[PET-OMat-S (machine-learned potential)] potassium copper zirconium sulfide (KCuZrS3) (space group Cmcm): conventional cell volume (Z = 4) = 527.9 Å³, volume per atom = 22.00 Å³
[r2SCAN meta-GGA] lanthanum magnesium silicide (LaMgSi) (space group I4/mmm): volume of the conventional unit cell = 298.3 Å³, number of atoms in the cell = 12
[PET-OMat-S (machine-learned potential)] SnGe (space group C2/m): unit cell volume = 190.8 Å³, number of formula units Z = 4
[B3LYP] orthorhombic PbBr2: volume of the unit cell (12 atoms) = 732.4 Å³
[r2SCAN meta-GGA] La5MgAl3 intermetallic (space group P6_3/mcm): volume of the conventional unit cell = 533.5 Å³, number of formula units Z = 2
[r2SCAN+rVV10] lanthanum bismuth telluride (La4Bi3Te) (space group I4/mmm): volume of the unit cell (Z = 2) = 570.9 Å³
[r2SCAN meta-GGA] GaAl4As4Sb (space group I-4m2): unit-cell volume = 481.9 Å³, number of atoms in the cell = 20, volume per atom = 24.10 Å³
[DFT (PBEsol)] lithium calcium phosphide (LiCaP) (space group P4/nmm): cell volume V (6 atoms) = 112.5 Å³
[PET-OMat-S+D3(BJ) (machine-learned potential)] indium arsenide (InAs) (space group Pa-3): volume of the conventional unit cell (Z = 8) = 413.0 Å³
[OFR2] strontium iron oxide (SrFe2O6) (space group P-31m) (remark: not the ground state): unit cell volume (Z = 1) = 110.5 Å³
[DFT-LDA] BaGe2 (space group P-3m1): volume of the conventional unit cell = 79.80 Å³, number of formula units Z = 1
[r2SCAN+rVV10] BiGaO2(CO3) (space group P2_1/c): cell volume V = 403.8 Å³, number of formula units Z = 4
[DFT (PBEsol)] CoNiCuAl3 intermetallic (space group Pm): conventional cell volume (Z = 2) = 143.4 Å³
[PET-MAD-S 1.6 (machine-learned potential)] InGaAsSb (space group Pmn2_1): volume of the unit cell = 227.2 Å³, number of formula units Z = 2
[PET-OMAD-S (machine-learned potential)] BaMgCd (space group P-6m2): unit cell volume (Z = 1) = 96.90 Å³
[r2SCAN meta-GGA] Bi2UO6 (space group P-3m1): unit cell volume = 125.0 Å³, number of atoms in the cell = 9
[r2SCAN meta-GGA] zinc beryllium oxide (Zn4BeO5) (space group Pna2_1): conventional cell volume = 423.6 Å³, number of formula units Z = 4
[DFT (PBEsol)] aluminum antimonide (AlSb) (space group I-4m2): volume of the unit cell = 90.98 Å³, number of formula units Z = 2
[r2SCAN meta-GGA] lithium gallium carbide (LiGaC) (space group F-43m): volume of the conventional unit cell = 121.3 Å³, number of atoms in the cell = 12, volume per atom = 10.11 Å³
[DFT (PBE)] potassium chromium oxide (KCrO2) (space group P6_3mc): unit cell volume (Z = 2) = 98.48 Å³
[r2SCAN+rVV10] cristobalite-type BPO4 (space group I-4): unit cell volume (Z = 2) = 123.4 Å³
[MS0] monoclinic LuOF: cell volume V (12 atoms) = 159.6 Å³
[r2SCAN+rVV10] lithium scandium magnesium silicide (LiScMg2Si2) (space group P-4m2): conventional cell volume (Z = 1) = 125.1 Å³
[DFT (PBE)] AuZn3 intermetallic (space group Pm-3m): cell volume (4 atoms) = 62.14 Å³